MACE-MPA-0 (machine-learned potential) predicts that In3GaP2Sb2 (space group #8) has a unit cell volume of 470.8 Å³, a number of formula units Z of 2 and a volume per atom of 29.42 Å³.